DFT results

We ran r²SCAN with HSE06 band edges on a missing Mg atom in Mg4Bi2O9 (P-3c1, #165) (site 4d at 1/3 2/3 0.31) (remark: further charges may be stable) and found that its zero-phonon line energy E_ZPL for capture of a hole by the defect with charge 0 is 1.49 eV, its lattice reorganization energy λ (h⁺ capture, initial q = 0) is 0.72 eV, its classical hole capture barrier (q = 0) is 0.21 eV and its peak emission energy Eem for hole capture at charge 0 (if radiative) is 0.77 eV. We ran r²SCAN with HSE06 band edges on a missing P atom in hexagonal Li3P (remark: further charges may be stable) and found that its zero-phonon line energy E_ZPL for capture of an electron by the defect with charge +2 is 0.83 eV, its Franck–Condon shift for electron capture at charge +2 is 0.32 eV, its mean phonon energy ħω for electron capture at q = +2 is 47 meV, its S (Huang–Rhys, lower bound) for e⁻ capture at q = +2 is 6.9, its classical NMP barrier (e⁻ capture, initial charge state +2) is 0.20 eV and its vertical emission energy for radiative electron capture by the +2 state is 0.50 eV. When a missing In atom in chalcopyrite In0.5Al0.5As is calculated with r²SCAN+rVV10 with HSE06 band edges (remark: further charges may be stable), the zero-phonon line energy E_ZPL for capture of an electron by the defect with charge -1 is 1.05 eV, the Franck–Condon shift for electron capture at charge -1 is 0.17 eV, the mean phonon energy ħω for electron capture at q = -1 is 25 meV, the S (Huang–Rhys, lower bound) for e⁻ capture at q = -1 is 6.6, the classical NMP barrier (e⁻ capture, initial charge state -1) is 1.16 eV and the vertical emission energy for radiative electron capture by the -1 state is 0.88 eV. We ran r²SCAN with HSE06 band edges on interstitial Si in moganite (SiO2) (C2/c) (remark: further charges may be stable) and found that its zero-phonon line energy E_ZPL for capture of a hole by the defect with charge 0 is 3.97 eV, its lattice reorganization energy λ (h⁺ capture, initial q = 0) is 1.48 eV, its peak emission energy Eem for hole capture at charge 0 (if radiative) is 2.48 eV and its full width at half maximum of the emission band at 300 K for hole capture at charge 0 is 0.83 eV. We ran DD-RSH-CAM on the W interstitial in rhombohedral AlF3 (remark: further charges may be stable) and found that its zero-phonon line energy E_ZPL for capture of an electron by the defect with charge +3 is 8.22 eV, its Franck–Condon shift for electron capture at charge +3 is 2.94 eV, its mean phonon energy ħω for electron capture at q = +3 is 50 meV, its S (Huang–Rhys, lower bound) for e⁻ capture at q = +3 is 59.1, its classical NMP barrier (e⁻ capture, initial charge state +3) is 2.38 eV and its vertical emission energy for radiative electron capture by the +3 state is 5.29 eV. When a missing Ba atom in Ruddlesden–Popper In2La2BaO7 is calculated with r²SCAN with HSE06 band edges, the zero-phonon line energy E_ZPL for capture of an electron by the defect with charge -1 is 3.26 eV, the Franck–Condon shift for electron capture at charge -1 is 1.09 eV, the mean phonon energy ħω for electron capture at q = -1 is 44 meV, the S (Huang–Rhys, lower bound) for e⁻ capture at q = -1 is 24.7, the classical NMP barrier (e⁻ capture, initial charge state -1) is 1.07 eV and the vertical emission energy for radiative electron capture by the -1 state is 2.17 eV. When F on Se's site in YSbSe3 (P21/m) (site 2e at 0.1 0.25 0.66) is calculated with r²SCAN+rVV10 with HSE06 band edges, the zero-phonon line energy E_ZPL for capture of a hole by the defect with charge 0 is 0.79 eV, the lattice reorganization energy λ (h⁺ capture, initial q = 0) is 0.63 eV, the average phonon energy for hole capture in charge state 0 is 12 meV, the Huang–Rhys factor S (lower bound, hole capture, q = 0) is 51.0 and the classical hole capture barrier (q = 0) is 0.01 eV. When Ti on the Sr site in tausonite (TiSrO3) is calculated with HSE06 (remark: further charges may be stable; The perfect crystal gains by a distortion that a defect or a carrier set off in another calculation, so it is probably unstable at 0 K, and these numbers are for the undistorted form), the zero-phonon line energy E_ZPL for capture of a hole by the defect with charge +1 is 2.64 eV, the lattice reorganization energy λ (h⁺ capture, initial q = +1) is 1.15 eV, the average phonon energy for hole capture in charge state +1 is 67 meV, the Huang–Rhys factor S (lower bound, hole capture, q = +1) is 17.3, the classical hole capture barrier (q = +1) is 0.48 eV and the peak emission energy Eem for hole capture at charge +1 (if radiative) is 1.48 eV. When Fe on Ga's site in wurtzite GaN (P63mc) is calculated with r²SCAN with HSE06 band edges, the zero-phonon line energy E_ZPL for capture of an electron by the defect with charge +1 is 2.67 eV, the Franck–Condon shift for electron capture at charge +1 is 0.41 eV, the mean phonon energy ħω for electron capture at q = +1 is 76 meV, the S (Huang–Rhys, lower bound) for e⁻ capture at q = +1 is 5.5, the classical NMP barrier (e⁻ capture, initial charge state +1) is 3.07 eV and the vertical emission energy for radiative electron capture by the +1 state is 2.25 eV. When Ga on C's site in Si2(CN2)N2 (Aea2) is calculated with HSE06, the zero-phonon line energy E_ZPL for capture of an electron by the defect with charge 0 is 4.16 eV, the Franck–Condon shift for electron capture at charge 0 is 0.79 eV, the mean phonon energy ħω for electron capture at q = 0 is 87 meV, the S (Huang–Rhys, lower bound) for e⁻ capture at q = 0 is 9.1, the classical NMP barrier (e⁻ capture, initial charge state 0) is 3.56 eV and the vertical emission energy for radiative electron capture by the 0 state is 3.37 eV. We ran r²SCAN with HSE06 band edges on a La-on-Al substitution in Al7BN8 (Cm, #8) (site 4b at 0.34 0.24 0.17) (remark: further charges may be stable) and found that its zero-phonon line energy E_ZPL for capture of an electron by the defect with charge +1 is 3.82 eV and its vertical emission energy for radiative electron capture by the +1 state is 3.54 eV. When a Mg self-interstitial in WMg3N4 (Pmn21, #31) is calculated with r²SCAN with HSE06 band edges, the zero-phonon line energy E_ZPL for capture of a hole by the defect with charge +1 is 3.55 eV, the average phonon energy for hole capture in charge state +1 is 82 meV and the peak emission energy Eem for hole capture at charge +1 (if radiative) is 2.74 eV. We ran r²SCAN with HSE06 band edges on a Li-on-Zn substitution in MgZn2As2O8 (P21/c, #14) (remark: further charges may be stable) and found that its zero-phonon line energy E_ZPL for capture of an electron by the defect with charge 0 is 3.36 eV, its Franck–Condon shift for electron capture at charge 0 is 1.31 eV, its mean phonon energy ħω for electron capture at q = 0 is 62 meV, its S (Huang–Rhys, lower bound) for e⁻ capture at q = 0 is 21.0, its classical NMP barrier (e⁻ capture, initial charge state 0) is 0.81 eV and its vertical emission energy for radiative electron capture by the 0 state is 2.05 eV. We ran r²SCAN with HSE06 band edges on a Se-on-Br substitution in MoNdO4Br (P-1, #2) (site 2i at 0.24 0.03 0.48) and found that its zero-phonon line energy E_ZPL for capture of a hole by the defect with charge -1 is 1.78 eV, its lattice reorganization energy λ (h⁺ capture, initial q = -1) is 1.09 eV, its average phonon energy for hole capture in charge state -1 is 32 meV, its classical hole capture barrier (q = -1) is 0.11 eV, its peak emission energy Eem for hole capture at charge -1 (if radiative) is 0.70 eV and its full width at half maximum of the emission band at 300 K for hole capture at charge -1 is 0.59 eV. When a Li-on-Sr substitution in SrN2O6 (Pa-3, #205) is calculated with r²SCAN with HSE06 band edges (remark: further charges may be stable), the zero-phonon line energy E_ZPL for capture of an electron by the defect with charge 0 is 3.44 eV, the Franck–Condon shift for electron capture at charge 0 is 1.05 eV, the mean phonon energy ħω for electron capture at q = 0 is 81 meV, the classical NMP barrier (e⁻ capture, initial charge state 0) is 1.35 eV, the vertical emission energy for radiative electron capture by the 0 state is 2.39 eV and the PL FWHM (300 K, electron capture, initial charge 0) is 0.72 eV. When Sb on the S site in Sb2S3 (C2/m, #12) (site 4i at 0.13 0 1.07) is calculated with r²SCAN+rVV10 with HSE06 band edges (remark: further charges may be stable), the zero-phonon line energy E_ZPL for capture of an electron by the defect with charge 0 is 0.89 eV, the Franck–Condon shift for electron capture at charge 0 is 0.43 eV, the mean phonon energy ħω for electron capture at q = 0 is 24 meV, the S (Huang–Rhys, lower bound) for e⁻ capture at q = 0 is 18.0, the classical NMP barrier (e⁻ capture, initial charge state 0) is 0.12 eV and the vertical emission energy for radiative electron capture by the 0 state is 0.45 eV. We ran r²SCAN+rVV10 with HSE06 band edges on F on S's site in Si2SeS3 (Cm) (site 2a at 0.12 0 0.91) and found that its zero-phonon line energy E_ZPL for capture of an electron by the defect with charge +1 is 2.16 eV and its classical NMP barrier (e⁻ capture, initial charge state +1) is 0.04 eV. We ran r²SCAN with HSE06 band edges on a N-on-O substitution in Sc2TeO6 (P42/mnm, #136) (site 8j at 0.31 0.31 0.35) and found that its zero-phonon line energy E_ZPL for capture of an electron by the defect with charge 0 is 2.18 eV, its Franck–Condon shift for electron capture at charge 0 is 1.03 eV, its mean phonon energy ħω for electron capture at q = 0 is 63 meV, its S (Huang–Rhys, lower bound) for e⁻ capture at q = 0 is 16.4, its classical NMP barrier (e⁻ capture, initial charge state 0) is 0.33 eV and its vertical emission energy for radiative electron capture by the 0 state is 1.16 eV. When F on the O site in Ho3LiGe2O8F2 (C2/c, #15) (site 8f at 0.23 0.41 0.67) is calculated with r²SCAN with HSE06 band edges, the zero-phonon line energy E_ZPL for capture of a hole by the defect with charge -1 is 4.07 eV, the lattice reorganization energy λ (h⁺ capture, initial q = -1) is 1.58 eV, the average phonon energy for hole capture in charge state -1 is 59 meV, the Huang–Rhys factor S (lower bound, hole capture, q = -1) is 26.8, the classical hole capture barrier (q = -1) is 0.99 eV and the peak emission energy Eem for hole capture at charge -1 (if radiative) is 2.50 eV. When Se on Ga's site in CaGa2Se4 (Fddd) (site 32h at 0.08 0.3 0.25) is calculated with r²SCAN with HSE06 band edges, the zero-phonon line energy E_ZPL for capture of a hole by the defect with charge -3 is 2.27 eV, the lattice reorganization energy λ (h⁺ capture, initial q = -3) is 0.55 eV, the peak emission energy Eem for hole capture at charge -3 (if radiative) is 1.72 eV and the full width at half maximum of the emission band at 300 K for hole capture at charge -3 is 0.40 eV. When a Br-on-S substitution in arsenopyrite FeAsS is calculated with r²SCAN with HSE06 band edges, the zero-phonon line energy E_ZPL for capture of a hole by the defect with charge 0 is 0.72 eV, the lattice reorganization energy λ (h⁺ capture, initial q = 0) is 0.15 eV, the average phonon energy for hole capture in charge state 0 is 37 meV, the Huang–Rhys factor S (lower bound, hole capture, q = 0) is 4.1, the classical hole capture barrier (q = 0) is 0.52 eV and the peak emission energy Eem for hole capture at charge 0 (if radiative) is 0.56 eV. We ran HSE06 on a Zr-on-Y substitution in C-type Y2O3 (site 8a at 0 0 0) (remark: further charges may be stable) and found that its zero-phonon line energy E_ZPL for capture of a hole by the defect with charge 0 is 5.04 eV, its lattice reorganization energy λ (h⁺ capture, initial q = 0) is 1.17 eV, its average phonon energy for hole capture in charge state 0 is 57 meV, its Huang–Rhys factor S (lower bound, hole capture, q = 0) is 20.4, its classical hole capture barrier (q = 0) is 3.22 eV and its peak emission energy Eem for hole capture at charge 0 (if radiative) is 3.88 eV. When Se vacancy in As2SeS2 (P21/c) is calculated with r²SCAN+rVV10 with HSE06 band edges (remark: further charges may be stable), the zero-phonon line energy E_ZPL for capture of an electron by the defect with charge +2 is 1.06 eV and the classical NMP barrier (e⁻ capture, initial charge state +2) is 0.02 eV. We ran HSE06 on a Mo-on-Li substitution in ferroelectric TaLiO3 (R3c, #161) (remark: further charges may be stable) and found that its zero-phonon line energy E_ZPL for capture of an electron by the defect with charge +4 is 2.71 eV, its Franck–Condon shift for electron capture at charge +4 is 1.15 eV, its mean phonon energy ħω for electron capture at q = +4 is 79 meV, its S (Huang–Rhys, lower bound) for e⁻ capture at q = +4 is 14.6, its classical NMP barrier (e⁻ capture, initial charge state +4) is 0.52 eV and its vertical emission energy for radiative electron capture by the +4 state is 1.55 eV. We ran r²SCAN with HSE06 band edges on a missing Sr atom in MgSrP3O2N5 (P21/c, #14) and found that its zero-phonon line energy E_ZPL for capture of an electron by the defect with charge -1 is 4.07 eV, its Franck–Condon shift for electron capture at charge -1 is 0.82 eV, its mean phonon energy ħω for electron capture at q = -1 is 104 meV, its S (Huang–Rhys, lower bound) for e⁻ capture at q = -1 is 7.9, its classical NMP barrier (e⁻ capture, initial charge state -1) is 3.18 eV and its vertical emission energy for radiative electron capture by the -1 state is 3.24 eV. We ran HSE06 on the Cu interstitial in monoclinic HfO2 and found that its zero-phonon line energy E_ZPL for capture of an electron by the defect with charge +2 is 3.32 eV, its Franck–Condon shift for electron capture at charge +2 is 1.51 eV, its vertical emission energy for radiative electron capture by the +2 state is 1.81 eV and its PL FWHM (300 K, electron capture, initial charge +2) is 0.79 eV. We ran r²SCAN with HSE06 band edges on Rh on Zn's site in wurtzite ZnO (P63mc) and found that its zero-phonon line energy E_ZPL for capture of an electron by the defect with charge +2 is 1.41 eV, its Franck–Condon shift for electron capture at charge +2 is 0.72 eV, its mean phonon energy ħω for electron capture at q = +2 is 67 meV, its classical NMP barrier (e⁻ capture, initial charge state +2) is 0.16 eV, its vertical emission energy for radiative electron capture by the +2 state is 0.69 eV and its PL FWHM (300 K, electron capture, initial charge +2) is 0.56 eV. We ran r²SCAN with HSE06 band edges on La on Ba's site in Ba7Zr(BO3)6 (R-3) (site 3a at 0 0 0) (remark: further charges may be stable) and found that its zero-phonon line energy E_ZPL for capture of a hole by the defect with charge 0 is 4.36 eV, its lattice reorganization energy λ (h⁺ capture, initial q = 0) is 1.14 eV, its average phonon energy for hole capture in charge state 0 is 81 meV, its Huang–Rhys factor S (lower bound, hole capture, q = 0) is 14.0, its classical hole capture barrier (q = 0) is 2.27 eV and its peak emission energy Eem for hole capture at charge 0 (if radiative) is 3.21 eV. When a Mg self-interstitial in ZnMg2S3 (Cc, #9) is calculated with r²SCAN with HSE06 band edges (remark: further charges may be stable), the zero-phonon line energy E_ZPL for capture of a hole by the defect with charge 0 is 2.75 eV, the lattice reorganization energy λ (h⁺ capture, initial q = 0) is 0.67 eV, the average phonon energy for hole capture in charge state 0 is 37 meV, the Huang–Rhys factor S (lower bound, hole capture, q = 0) is 18.2, the classical hole capture barrier (q = 0) is 1.60 eV and the peak emission energy Eem for hole capture at charge 0 (if radiative) is 2.07 eV. We ran r²SCAN with HSE06 band edges on P vacancy in Sr3Al2P4 (C2/c) (site 8f at 0.16 0.08 0.58) and found that its zero-phonon line energy E_ZPL for capture of a hole by the defect with charge 0 is 1.48 eV, its lattice reorganization energy λ (h⁺ capture, initial q = 0) is 0.42 eV, its average phonon energy for hole capture in charge state 0 is 29 meV, its Huang–Rhys factor S (lower bound, hole capture, q = 0) is 14.4, its classical hole capture barrier (q = 0) is 0.67 eV and its peak emission energy Eem for hole capture at charge 0 (if radiative) is 1.06 eV. When a vanadium-on-Hf substitution in Hf3Ba4O10 (I4/mmm, #139) (site 4e at 0 0 0.14) is calculated with r²SCAN with HSE06 band edges, the zero-phonon line energy E_ZPL for capture of an electron by the defect with charge +1 is 2.97 eV, the Franck–Condon shift for electron capture at charge +1 is 0.90 eV, the mean phonon energy ħω for electron capture at q = +1 is 72 meV, the S (Huang–Rhys, lower bound) for e⁻ capture at q = +1 is 12.5 and the vertical emission energy for radiative electron capture by the +1 state is 2.07 eV. We ran r²SCAN+rVV10 with HSE06 band edges on a missing Si atom in HgCu2SiTe3S (Cm, #8) and found that its zero-phonon line energy E_ZPL for capture of a hole by the defect with charge +1 is 0.42 eV, its lattice reorganization energy λ (h⁺ capture, initial q = +1) is 0.15 eV, its average phonon energy for hole capture in charge state +1 is 18 meV, its Huang–Rhys factor S (lower bound, hole capture, q = +1) is 8.2, its classical hole capture barrier (q = +1) is 0.12 eV and its peak emission energy Eem for hole capture at charge +1 (if radiative) is 0.27 eV.